DFT results

According to optPBE-vdW, La2Pt2Zn (C2/m) has a cell volume of 234.2 Å³, a number of atoms in the cell of 10 and a volume per atom of 23.42 Å³.
At the DFT-r2SCAN level, Cs2InO4Tl (P2/m) shows a cell volume (8 atoms) of 141.1 Å³.
According to DFT-r2SCAN, Ag2In4Ni2BiSb3 (C2) has a cell volume of 529.5 Å³ and a number of atoms in the cell of 24.
According to PET-OMat-S (machine-learned potential), GdYPt2Bi2 (R3m) has a cell volume (hexagonal axes) of 464.4 Å³, a number of atoms in the cell of 18 and a volume per atom of 25.80 Å³.
At the DFT-r2SCAN level, FeTiO3 (R3c) shows a cell volume (hexagonal axes) of 309.0 Å³ and a number of atoms in the cell of 30.
According to DFT (LDA), Co3Ni2RuP3 (Amm2) has a cell volume of 191.3 Å³, a number of formula units Z of 2 and a volume per atom of 10.63 Å³.
At the r2SCAN+U level, FeGeK2O9Si2 (P-1) shows a cell volume (Z = 2) of 383.1 Å³ and a volume per atom of 12.77 Å³.
At the vdW-DF3-opt2 level, CaAuCd3 (I4mm) shows a cell volume (Z = 2) of 236.8 Å³ and a volume per atom of 23.68 Å³.
At the r2SCAN+D3(BJ) level, SSe7Ti2V2 (P3m1) shows a cell volume of 251.1 Å³ and a number of formula units Z of 1.
According to DFT-r2SCAN, BaPtCuGa5 (Imm2) has a cell volume of 308.8 Å³ and a number of formula units Z of 2.
According to DFT-r2SCAN, Nb6O26Si4Sr3 (P31m) has a cell volume of 529.2 Å³, a number of formula units Z of 1 and a volume per atom of 13.57 Å³.
According to DFT-r2SCAN, Mg3O4Zn (Pmmm) has a cell volume of 74.99 Å³ and a number of formula units Z of 1.